formula; symmetry; functional; result
Ti3C2Ta; #194; PET-OMat-S (machine-learned potential); "cell volume 156.4 Å³; number of formula units Z 2; volume per atom 13.04 Å³"
In2Ga3As4Sb; #8; GFN1-xTB (tight binding); "unit-cell volume 510.3 Å³; number of formula units Z 2; volume per atom 25.52 Å³"
SrRu2Ge2; I4/mmm; r²SCAN; unit-cell volume (Z = 2) 192.7 Å³
Zr4C2TeSe; #187; MACE-MPA-0 (machine-learned potential); "volume of the unit cell 139.0 Å³; number of formula units Z 1"
Sc2Se; #164; MS-PBEl; "conventional cell volume 69.83 Å³; number of formula units Z 1"
NbHfC2; #166; r²SCAN; cell volume V (hexagonal axes, Z = 3) 141.8 Å³
Re4NbTa2; #12; HSE; "volume of the conventional unit cell 222.1 Å³; number of formula units Z 2"
Al3GaPAs3; #8; r²SCAN; "unit-cell volume 355.8 Å³; number of atoms in the cell 16; volume per atom 22.24 Å³"
Co4NbHf5; #123; GGA-PBEsol; "volume of the conventional unit cell 159.3 Å³; number of atoms in the cell 10"
InPd6Sb; #187; PET-OMat-S (machine-learned potential); "unit cell volume 131.9 Å³; number of formula units Z 1"
Be3Rh6LiSi; #187; r²SCAN; "unit-cell volume 140.9 Å³; number of atoms in the cell 11; volume per atom 12.81 Å³"
Sn2SiGeO8; #71; GGA-PBE; volume of the unit cell (48 atoms) 513.4 Å³
PmPrTl2S4; #10; r2SCAN+rVV10; "unit cell volume (Z = 1) 221.3 Å³; volume per atom 27.66 Å³"
Ir2TaSc; #6; r2SCAN+SOC; "unit-cell volume 65.71 Å³; number of formula units Z 1"
BIn3Sb2As2; Cmm2; GGA-PBEsol; cell volume (16 atoms) 427.8 Å³
GeC; P21/m; r2SCAN+rVV10; "unit cell volume 521.6 Å³; number of formula units Z 16"